Calculated properties

Task: estimate the DFT-r2SCAN result for orthorhombic In5Rh6Ti in Cmmm, No. 65.
Answer: interband contribution to ε_2 at 0.5 eV 33, interband contribution to ε_2 at 0.75 eV 23, interband contribution to ε_2 at 1 eV 28, interband contribution to ε_2 at 1.25 eV 28, interband contribution to ε_2 at 1.5 eV 23 and interband contribution to ε_2 at 2 eV 23

Task: estimate the r2SCAN+rVV10 result for orthorhombic RuI2Cl in Amm2, No. 38.
Answer: interband contribution to ε_2 at 0.5 eV 4.1, interband contribution to ε_2 at 0.75 eV 3.3, interband contribution to ε_2 at 1 eV 1.0, interband contribution to ε_2 at 1.25 eV 2.1, interband contribution to ε_2 at 1.5 eV 3.2 and interband contribution to ε_2 at 2 eV 5.1